When orthorhombic Sc3Zr2Ag3 (No. 71) is calculated with r2SCAN, the color coordinate L* is 77, the a* (CIELAB colour) is 3, the CIE b* is 2 and the CIELAB chroma is 4.